Compound	Symmetry	Method	Result
Hf2 Ru1 Ta1	P4/mmm	r2SCAN	conventional cell volume 73.70 Å³; number of atoms in the cell 4; volume per atom 18.42 Å³
Hf2 O8 Si1 Sn1	Immm	HSE06	conventional cell volume (24 atoms) 268.2 Å³
C2 Ge1 O6	C222	SevenNet-0 (machine-learned potential)	conventional cell volume 193.1 Å³; number of atoms in the cell 18
F6 Mn1 Zn1	R3̄	r2SCAN+rVV10	conventional cell volume (hexagonal axes) 269.7 Å³; number of atoms in the cell 24
Co1 Ga2 O6 Pt1	R3	r2SCAN+U	conventional cell volume (hexagonal axes, Z = 3) 306.3 Å³; volume per atom 10.21 Å³
Hf1 In1 Ir1 Os1	F4̄3m	r2SCAN	conventional cell volume 268.2 Å³; number of atoms in the cell 16
Cl1 H1 I2 Rb4	Cmmm	MACE-MPA-0 (machine-learned potential)	conventional cell volume (Z = 2) 686.3 Å³
Br6 Cs2 La1 Tl1	P2₁/c	r2SCAN+rVV10	conventional cell volume (20 atoms) 818.6 Å³
Sr2HfTiO6	P4/mmm	LDA	conventional cell volume 125.2 Å³; number of atoms in the cell 10
C1 In2 Zr2	R3̄m	PET-OMAD-S (machine-learned potential)	conventional cell volume (hexagonal axes) 293.5 Å³; number of atoms in the cell 15
Al1 Mg1 Y1	P6̄2m	PBEsol	conventional cell volume 205.3 Å³; number of formula units Z 3
Au2 Cd3 La1	P6/mmm	r2SCAN	conventional cell volume 136.1 Å³; number of atoms in the cell 6
rutile hafnium dioxide	P4₂/mnm	LDA	conventional cell volume 72.37 Å³; number of formula units Z 2
CaAl2Si2-type BaMg₂As₂	-	r2SCAN	conventional cell volume 135.1 Å³; number of atoms in the cell 5
Cu3 Ga4 Pd1 Y2	P4̄m2	PET-OMat-S (machine-learned potential)	conventional cell volume 174.9 Å³; number of formula units Z 1
cubic vanadium(III) nitride	-	PBE	conventional cell volume (Z = 4) 70.20 Å³; volume per atom 8.775 Å³
In1 Y2 Zn1	Fm3̄m	PBEsol	conventional cell volume 379.9 Å³; number of formula units Z 4
Sn2SeTe	R-3m	PBEsol	conventional cell volume (hexagonal axes) 342.8 Å³; number of atoms in the cell 12
Ta1 Ti1 W6	P4/mmm	PBEsol	conventional cell volume 126.3 Å³; number of formula units Z 1; volume per atom 15.78 Å³
Cl6 Tl2 V1	Fm3̄m	r2SCAN	conventional cell volume (Z = 4) 924.3 Å³
Co1 La4 Na1 O8	Cmmm	PBE+U	conventional cell volume (28 atoms) 390.3 Å³
SiGe	Pmna	GFN1-xTB (tight binding)	conventional cell volume 184.4 Å³; number of formula units Z 4
As2 Ga2 In4 P3 Sb1	Cm	MACE-MPA-0 (machine-learned potential)	conventional cell volume 646.7 Å³; number of formula units Z 2; volume per atom 26.95 Å³
Ag3 Bi2 Cs1 Rb2	R3m	r2SCAN	conventional cell volume (hexagonal axes, 24 atoms) 881.8 Å³
Au1 Cr3	Pm3̄n	r2SCAN+rVV10	conventional cell volume (Z = 2) 101.9 Å³
Co2 Ir1 Pd2 Si5	P4mm	PBEsol	conventional cell volume (10 atoms) 123.1 Å³
Au1 Ge1 Sc1	F4̄3m	r2SCAN	conventional cell volume (Z = 4) 242.9 Å³
As19 Cs8 Ga27	R3	r2SCAN+rVV10	conventional cell volume (hexagonal axes) 3873 Å³; number of formula units Z 3; volume per atom 23.91 Å³
Al3 N6 Sc2 Y1	C2	PET-OMat-S (machine-learned potential)	conventional cell volume (Z = 2) 255.7 Å³
Mg1 O3 Zn2	Cmc2₁	rigid-ion Morse (force field)	conventional cell volume (Z = 4) 282.6 Å³
MnP-type cobalt monophosphide	-	vdW-DF3-opt2	conventional cell volume (8 atoms) 90.80 Å³
aluminum orthoniobate	P4̄2₁m	CHGNet 0.3.0 (machine-learned potential)	conventional cell volume (12 atoms) 133.3 Å³